Simulation summary

C₁₈H₁₀FeN₆Ni (Pnnm) was studied in r²SCAN+rVV10, where its in-plane conduction-band effective mass equals 3.6 m_0, its electron density-of-states effective mass equals 2.9 m_0, its N_C (300 K) equals 1.2e+20 cm^-3, its energy of the next conduction band above the lowest one equals 0.01 eV, its hole mass equals 3.5 m_0 and its in-plane hole mass equals 2.3 m_0.
C12H8CuN4O2 (P21) was studied in r²SCAN+rVV10, where its in-plane conduction-band effective mass equals 16 m_0, its electron density-of-states effective mass equals 4.1 m_0, its N_C (300 K) equals 2.1e+20 cm^-3, its ΔE to next CB (same spin) equals 0.00 eV, its ΔE from CBM to opposite-spin CBM equals 1.10 eV and its hole mass equals 12 m_0.
Within r²SCAN+rVV10, molybdenum difluoride dioxide (MoO₂F₂) (Cmcm) is found to have an in-plane conduction-band effective mass of 0.67 m_0, an electron density-of-states effective mass of 5.1 m_0, a N_C (300 K) of 2.9e+20 cm^-3, an energy of the next conduction band above the lowest one of 0.00 eV, a hole mass of 1.8 m_0 and an in-plane hole mass of 1.2 m_0.
Within r²SCAN+rVV10, Al(SH)S (Cmc2₁) is found to have an in-plane conduction-band effective mass of 0.32 m_0, an electron density-of-states effective mass of 0.51 m_0, a N_C (300 K) of 9.2e+18 cm^-3, an energy of the next conduction band above the lowest one of 1.56 eV, a hole mass of 0.58 m_0 and an in-plane hole mass of 0.39 m_0.
Cu(IO₃)₂·2H₂O (P2₁/c) was studied in r²SCAN+rVV10, where its in-plane conduction-band effective mass equals 47 m_0, its electron density-of-states effective mass equals 13 m_0, its N_C (300 K) equals 1.1e+21 cm^-3, its ΔE to next CB (same spin) equals 1.63 eV, its valence-band density-of-states effective mass equals 21 m_0 and its valence band effective density of states N_v at room temperature equals 2.4e+21 cm^-3.
LuSeAt (Pmmn) was studied in r²SCAN+rVV10, where its in-plane conduction-band effective mass equals 0.56 m_0, its electron density-of-states effective mass equals 1.2 m_0, its N_C (300 K) equals 3.3e+19 cm^-3, its energy of the next conduction band above the lowest one equals 0.00 eV, its hole mass equals 0.45 m_0 and its in-plane hole mass equals 0.36 m_0.
CrPSe₃S (C2/m) was studied in r²SCAN+rVV10, where its in-plane conduction-band effective mass equals 0.45 m_0, its electron density-of-states effective mass equals 0.76 m_0, its N_C (300 K) equals 1.7e+19 cm^-3, its ΔE to next CB (same spin) equals 0.06 eV, its hole mass equals 1.1 m_0 and its in-plane hole mass equals 0.72 m_0.
Within r²SCAN+rVV10, CuCr₂O₇·2H₂O (P2₁/c) is found to have an in-plane conduction-band effective mass of 14 m_0, an electron density-of-states effective mass of 9.5 m_0, a N_C (300 K) of 7.3e+20 cm^-3, a ΔE to next CB (same spin) of 0.00 eV, a ΔE from CBM to opposite-spin CBM of 0.50 eV and a hole mass of 18 m_0.
Within r²SCAN+U+rVV10, CaCo₂Cl₆ (C2/m) is found to have an in-plane conduction-band effective mass of 12 m_0, an electron density-of-states effective mass of 17 m_0, a N_C (300 K) of 1.7e+21 cm^-3, a ΔE to next CB (same spin) of 0.00 eV, a hole mass of 6.9 m_0 and an in-plane hole mass of 5.6 m_0.
ZrSnF₆ (Cmme) was studied in r²SCAN+rVV10, where its in-plane conduction-band effective mass equals 1.6 m_0, its electron density-of-states effective mass equals 6.7 m_0, its N_C (300 K) equals 4.3e+20 cm^-3, its energy of the next conduction band above the lowest one equals 0.02 eV, its hole mass equals 1.7 m_0 and its in-plane hole mass equals 1.9 m_0.
C₂H₁₂ClNNa₂O₈P₂ (P2₁/m) was studied in r²SCAN+rVV10, where its in-plane conduction-band effective mass equals 0.69 m_0, its electron density-of-states effective mass equals 0.72 m_0, its N_C (300 K) equals 1.5e+19 cm^-3, its energy of the next conduction band above the lowest one equals 0.78 eV, its hole mass equals 21 m_0 and its in-plane hole mass equals 16 m_0.
Within r²SCAN+rVV10, AlHI (P-1) is found to have an in-plane conduction-band effective mass of 0.53 m_0, an electron density-of-states effective mass of 0.76 m_0, a N_C (300 K) of 1.7e+19 cm^-3, an energy of the next conduction band above the lowest one of 0.35 eV, a hole mass of 0.79 m_0 and an in-plane hole mass of 0.72 m_0.
Within r²SCAN+rVV10, diphosphorus trisulfide (P₂S₃) (P2₁/c) is found to have an in-plane conduction-band effective mass of 1.3 m_0, an electron density-of-states effective mass of 3.0 m_0, a N_C (300 K) of 1.3e+20 cm^-3, an energy of the next conduction band above the lowest one of 0.00 eV, a hole mass of 1.8 m_0 and an in-plane hole mass of 1.6 m_0.
Within r²SCAN+rVV10, C₂₈H₂₈Br₂Cd₂N₄O₁₀ (P-1) is found to have an in-plane conduction-band effective mass of 11 m_0, an electron density-of-states effective mass of 5.5 m_0, a N_C (300 K) of 3.2e+20 cm^-3, an energy of the next conduction band above the lowest one of 0.09 eV, a valence-band density-of-states effective mass of 15 m_0 and a valence band effective density of states N_v at room temperature of 1.5e+21 cm^-3.
silicon diselenide (SiSe₂) (Cmc2₁) was studied in r²SCAN+rVV10, where its in-plane conduction-band effective mass equals 0.24 m_0, its electron density-of-states effective mass equals 0.59 m_0, its N_C (300 K) equals 1.1e+19 cm^-3, its energy of the next conduction band above the lowest one equals 0.00 eV, its hole mass equals 0.75 m_0 and its in-plane hole mass equals 0.50 m_0.
NbAsO₄ (P-1) was studied in r²SCAN+rVV10, where its in-plane conduction-band effective mass equals 1.8 m_0, its electron density-of-states effective mass equals 3.8 m_0, its N_C (300 K) equals 1.9e+20 cm^-3, its energy of the next conduction band above the lowest one equals 0.34 eV, its hole mass equals 2.5 m_0 and its in-plane hole mass equals 2.3 m_0.